Simulation summary

formula & space group & system & lab value & theory & remark & result \\
\hline
EuLiBrCl$_{2}$ & Pnma & - & - & DFT (r2SCAN) & - & formation energy from the elements -2.34 eV/atom \\
BiSeBr & Pnma & - & optical gap 1.54 eV (light polarised E perpendicular to c) & DD-r²SCANH with spin-orbit coupling & - & theoretical band gap E$_{g}$ 1.72 eV \\
antifluorite Rb2O & Fm-3m & - & - & HSE06@PBE & - & theoretical band gap E$_{g}$ 2.96 eV \\
K$_{8}$Se$_{3}$S & Pm-3m & - & - & DFT (PBEsol) & - & average volume per atom 35.4 Å^3/atom \\
NiB & Cmcm & at 6 GPa & - & LDA (VWN) & - & N(E) within ~0.2 eV of E$_{F}$ 0.274 states/eV per atom; Fermi-surface average of v$_{F}$ 4.891 10⁵ m/s \\
WRu2B & C2/m & - & - & DFT (r2SCAN) & - & average volume per atom 12.1 Å^3/atom \\
TaBa$_{2}$O$_{3}$N & Cmme & - & - & DFT (r2SCAN) & - & net spin moment 0.00 μB/atom \\
Co$_{4}$Cu$_{3}$O$_{12}$ & Im-3 & - & - & DFT (PBE) & - & mass per unit volume 5.72 g cm⁻³; formation energy with respect to competing phases 89 meV/atom; crystal binding energy relative to isolated atoms 4.27 eV/atom; DOS at E$_{F}$ 0.70 per eV per atom \\
SrLi$_{2}$KAs$_{2}$ & P-3m1 & no spin & - & DFT (r2SCAN) & - & average volume per atom 25.5 Å^3/atom \\
PbY$_{3}$C & Pm-3m & - & - & rev-vdW-DF2 & without LO-TO splitting & highest phonon wavenumber at q = 0 (without LO–TO splitting) 410 1/cm \\
HgInGaTe4 & I-4 & - & - & r²SCAN with spin-orbit coupling & - & r2SCAN valence-band split-off energy 0.778 eV; valence-band-edge spin splitting calculated with r²SCAN 0.000 meV; α$_{R}$ (VBM, r2SCAN) 0.08 eV Å; CB-edge spin splitting Δ$_{c}$ from r2SCAN 2 meV; r²SCAN conduction-band-edge Rashba constant 0.33 eV Å \\
Zn$_{3}$CdS$_{4}$ & P3m1 & Bi on the S site (site 4 of 8), 4.17% Bi & - & RPBE & doubtful: the moment doesn't fit the electron count, so bands are partly filled on this k-mesh & total spin magnetic moment of the cell 0.747 Bohr magnetons; largest atomic spin magnetic moment 0.158 Bohr magnetons \\
CoCu$_{2}$Se$_{3}$ & P-6m2 & - & - & AM05 & - & N(E) within ~0.4 eV of E$_{F}$ 0.720 states/eV per atom; degree of spin polarisation around E$_{F}$ -41.83 %; largest atomic spin magnetic moment 1.715 Bohr magnetons \\
Li$_{8}$SeS$_{3}$ & Pm-3m & - & - & DFT (PBEsol) & - & K$_{0}$ 40 GPa \\
AlGaAs$_{2}$ & P3m1 & neutral As vacancy (site 2 of 6), 48-atom cell & - & DFT (PBE) & doubtful: the moment doesn't fit the electron count, so bands are partly filled on this k-mesh & total spin magnetic moment of the cell 0.765 Bohr magnetons; largest atomic spin magnetic moment 0.048 Bohr magnetons \\
lead metatantalate (PbTa$_{2}$O$_{6}$) & Amm2 & - & - & DFT (r2SCAN) & - & net spin moment 0.00 μB/atom \\
Ti2MoTc & Fm-3m & - & - & DFT (r2SCAN) & - & mass per unit volume 7.92 g cm⁻³; crystal binding energy relative to isolated atoms 5.57 eV/atom; DOS at E$_{F}$ 1.379 per eV per atom \\
delta-Ni$_{2}$Al$_{3}$ & - & +3% uniaxial strain along [0001] & unstrained Ni2Al3 (D5_13 type, P-3m1): a = 4.04, c = 4.9 Å; unstrained Ni2Al3 (P-3m1): density 4.9 g/cm³ & DFT (PBEsol) & - & lattice parameter a 3.981 Å; c 5.005 Å; mass per unit volume 4.793 g cm⁻³; average nearest-neighbor distance ⟨d$_{NN}$⟩ 2.443 Å; min. Ni–1NN distance 2.413 Å; longest Ni–X distance (X = first-shell neighbor) 2.726 Å \\
rosiaite-type calcium metaantimonate & - & - & - & GLLB-SC & - & hole effective mass (harmonic mean over directions) 4.555 m0 \\
PbSi$_{2}$Ge$_{3}$ & C222$_{1}$ & - & - & DFT-LDA & doubtful: it includes the strain energy of another functional's geometry & formation energy from the elements 0.16 eV/atom \\
fluorite-type In$_{2}$Au & - & +2% biaxial strain in the (111) plane & - & DFT (PBEsol) & without LO-TO splitting & highest phonon wavenumber at q = 0 (without LO–TO splitting) 121 1/cm \\
NiAs-type magnesium telluride & P6$_{3}$/mmc & - & MgTe (wurtzite (B4), P63mc): formation enthalpy -208 kJ/mol (298 K) & r²SCAN+rVV10 & - & formation energy from the elements -1.01 eV/atom \\
rock-salt lanthanum antimonide & - & - & - & r²SCAN+rVV10, fully quasi-harmonic & - & r2SCAN full-QHA average linear CTE at 300 K 9.8 ×10⁻⁶ K⁻¹ \\
SnSi3 & P3m1 & -1% biaxial strain in the (0001) plane & - & DFT (PBEsol) & - & average volume per atom 22.9 Å^3/atom \\